First-principles data

## rhombohedral CdSe (cadmium selenide) (R3m, no. 160)
r2SCAN+rVV10 results
αV/3 at 200 K: 2.1 10⁻⁶/K
αV/3 at 300 K: 2.7 10⁻⁶/K
αV/3 at 400 K: 2.9 10⁻⁶/K
αV/3 at 500 K: 3.0 10⁻⁶/K
αV/3 at 700 K: 3.1 10⁻⁶/K
αV/3 at 1000 K: 3.1 10⁻⁶/K
observed: CdSe (P63mc): linear thermal expansion coefficient 3.8 10⁻⁶/K (300 K)

## monoclinic EuGd2BeO5 (europium gadolinium beryllium oxide) (P21/c, no. 14)
DFT (r2SCAN) results
enthalpy of formation: -3.42 eV atom⁻¹

## orthorhombic Ho-Pt-Al compound HoPtAl (Pnma, no. 62)
DFT (r2SCAN) results
average Bader volume per Ho atom: 15.8 Å³
average Bader volume per Pt atom: 33.0 Å³
average Bader volume per Al atom: 9.0 Å³

## hexagonal Hf6CrSb2 (hafnium chromium antimonide) (P-62m, no. 189)
r2SCAN+SOC results
spin-only magnetisation: 0.15 T

## tetragonal Ba-Ni-Ir-Sn compound Ba2NiIr3Sn4 (P-4m2, no. 115)
DFT (r2SCAN) results
spectral reflectance R(λ) at 450 nm: 45 %
spectral reflectance R(λ) at 550 nm: 57 %
spectral reflectance R(λ) at 633 nm: 56 %
spectral reflectance R(λ) at 650 nm: 56 %

## orthorhombic W-Nb-Pt compound W3Nb3Pt2 (Pmm2, no. 25)
hybrid DFT (HSE06) results
cell volume per atom: 16.3 Å3/atom

## tetragonal Ta-Nb-V compound Ta5Nb4V (P4/mmm, no. 123)
DFT (r2SCAN) results
magnetization M: 0.00 μB per atom

## tetragonal Ta-W compound Ta2W5 (I4/mmm, no. 139)
DFT (r2SCAN) results
cell volume per atom: 16.4 Å3/atom